Calculated properties

KSrSCl (R3m) was studied in PET-OMat-S (machine-learned potential) (remark: without LO-TO splitting), where its highest phonon wavenumber at q = 0 (without LO–TO splitting) equals 215 cm-1.
Within DFT-r2SCAN, Pd3Se6Te2 (R-3, #148) is found to have a reflectivity (450 nm) of 40 %, a reflectivity (550 nm) of 43 %, a reflectivity (633 nm) of 45 % and a reflectivity (650 nm) of 44 %.
Within r²SCAN with HSE06 band edges, VCoSi in contact with β-Ga2O3(100) (remark: this method failed its lab check) is found to have an n-SBH of 0.28 eV and a p-SBH of 3.91 eV.
Substitutional manganese on the zirconium site (Mn_Zr) in ordered Zr0.75Ti0.25O2 (I-42m, #121) (Wyckoff position 4d (0, 0.5, 0.25), growth conditions most favorable for the defect) was studied in r²SCAN with HSE06 band edges, where its formation energy (charge +1, Fermi level at VBM) equals -0.34 eV, its formation energy (charge -1, Fermi level at VBM) equals 3.50 eV and its formation energy (charge -2, Fermi level at VBM) equals 6.37 eV.